Calculated properties

hexagonal CuPdCa$_2$Sb$_2$ [P-6m2] was studied in DFT-r2SCAN, where its unit cell volume (Z = 1) equals 145.6 Å³. Within DFT-PBEsol, tetragonal Al$_7$NiPt$_2$Ru$_4$ [P4mm] is found to have a cell volume V of 185.6 Å³ and a number of formula units Z of 1. rhombohedral SnCdRbCsCl$_6$ [R3] was studied in DFT-r2SCAN, where its unit cell volume (hexagonal axes) equals 933.5 Å³, its number of atoms in the cell equals 30 and its volume per atom equals 31.12 Å³. Fe2NbAl [P4/mmm] was studied in DFT-r2SCAN, where its unit cell volume equals 54.28 Å³ and its number of formula units Z equals 1. Within rev-vdW-DF2, orthorhombic CuFeO$_4$ [Amm2] is found to have a conventional cell volume of 116.8 Å³, a number of formula units Z of 2 and a volume per atom of 9.736 Å³. Within DFT-r2SCAN, trigonal AlZnYGe$_2$ [P3m1] is found to have a cell volume V (Z = 1) of 102.2 Å³. monoclinic LiBr$_3$·H$_2$O [Cm] was studied in r²SCAN+rVV10, where its volume of the unit cell (Z = 2) equals 289.8 Å³. tetragonal ZnMgTe$_2$ [P-4m2] was studied in PBE+D3, where its cell volume V (4 atoms) equals 125.2 Å³. Within DFT-PBEsol, orthorhombic Al$_3$NiCu [Cmcm] is found to have a cell volume (Z = 4) of 263.4 Å³. Within DFT-PBEsol, orthorhombic Al$_6$PtRh$_5$ [Cmmm] is found to have a volume of the unit cell of 320.2 Å³ and a number of atoms in the cell of 24. Within MACE-MPA-0 (machine-learned potential), trigonal palladium ditelluride (PdTe$_2$) [P-3m1] is found to have a conventional cell volume (Z = 1) of 76.23 Å³. trigonal RhLiNa$_2$H$_6$ [P-3m1] was studied in MACE-MPA-0 (machine-learned potential), where its cell volume V (10 atoms) equals 120.3 Å³ and its volume per atom equals 12.03 Å³. Within HSE03, tetragonal AgNbGe$_2$ [P4/nmm] is found to have a cell volume V (Z = 2) of 133.7 Å³. Within DFT-PBEsol, tetragonal W$_2$YNaO$_8$ [I-4] is found to have a conventional cell volume (24 atoms) of 299.3 Å³. Within PET-OMat-S (machine-learned potential), tetragonal Co$_5$Fe [P4/mmm] is found to have a unit cell volume of 66.12 Å³ and a number of formula units Z of 1. tetragonal Zn$_2$Ir$_2$TiHfMg$_2$ [P-4m2] was studied in r²SCAN+SOC, where its unit cell volume equals 126.3 Å³ and its number of atoms in the cell equals 8. MnFeAs [P4/nmm] was studied in DFT-PBEsol, where its unit cell volume (6 atoms) equals 77.14 Å³. Within DFT-PBEsol, MnS2 [Pnma] (remark: not the ground state) is found to have a unit cell volume of 190.8 Å³ and a number of formula units Z of 4. orthorhombic Al$_4$RuFe [Cmmm] was studied in PET-OMAD-S (machine-learned potential), where its cell volume V equals 157.2 Å³, its number of atoms in the cell equals 12 and its volume per atom equals 13.10 Å³. orthorhombic GaRuTi [Imma] was studied in DFT-r2SCAN, where its conventional cell volume equals 181.0 Å³ and its number of atoms in the cell equals 12. rhombohedral HfMgN$_2$ [R-3m] was studied in rVV10, where its unit cell volume (hexagonal axes, 12 atoms) equals 137.8 Å³. TiCdCu2O4 [I-42m, tetragonal] was studied in DFT-r2SCAN, where its unit cell volume (Z = 2) equals 187.4 Å³ and its volume per atom equals 11.71 Å³. B1 barium monoselenide was studied in revTPSS, where its unit cell volume (Z = 4) equals 291.7 Å³. Within DFT-r2SCAN, cubic SnSc$_3$B [Pm-3m] is found to have a unit cell volume of 100.3 Å³ and a number of formula units Z of 1. Within DFT-PBEsol, Rb2CaMgSb2 [P-4m2] is found to have a unit-cell volume (Z = 1) of 217.7 Å³ and a volume per atom of 36.29 Å³. cubic Sb$_4$SiS$_8$ [F-43m] was studied in DFT-r2SCAN, where its cell volume V equals 1344 Å³ and its number of formula units Z equals 4. Within r²SCAN+rVV10, InGeI5 [P4/n] is found to have a unit cell volume (14 atoms) of 566.0 Å³. In3Al2P3As2 [Imm2] was studied in MACE-MPA-0+D3(BJ) (machine-learned potential), where its cell volume V equals 487.3 Å³ and its number of formula units Z equals 2. Within SevenNet-0 (machine-learned potential), SnGeO4 [Cmmm] is found to have a cell volume (12 atoms) of 133.8 Å³. Within DFT-PBEsol, rhombohedral Cu$_3$NbTi$_3$ [R3m] is found to have a unit cell volume (hexagonal axes, 21 atoms) of 308.9 Å³. Within DFT-PBEsol, orthorhombic RhThGe [Pnma] is found to have a volume of the unit cell of 236.3 Å³ and a number of atoms in the cell of 12. Within vdW-DF, hexagonal CuKSe [P-6m2] is found to have a volume of the conventional unit cell (Z = 1) of 80.32 Å³.